the RPA on a second structure type (on r2SCAN's orbitals) gives chalcopyrite zinc germanium diphosphide (I-42d) a random phase approximation (RPA) energy difference, α-NaFeO2-type minus given structure of 414 meV atom⁻¹ and an abs(ΔE_RPA) relative to the alpha-NaFeO2-type phase of 414 meV atom⁻¹.